r2SCAN+U run on orthorhombic manganese aluminate (MnAl2O4) (Imma) finished: square root of the per-axis mean-square displacement (MSD) of Mn at 298 K = 0.068 Å, square root of the per-axis mean-square displacement (MSD) of Al at 298 K = 0.060 Å, square root of the per-axis mean-square displacement (MSD) of O at 298 K = 0.065 Å